First-principles data

r²SCAN run on Sc2Ru5GaSi2 (space group P4/mbm), Sn in dilute solid solution (remark: it replaces Ga) finished: E_sol at the solubility limit = 0.09 eV, volume change = 6.7 Å³ per solute atom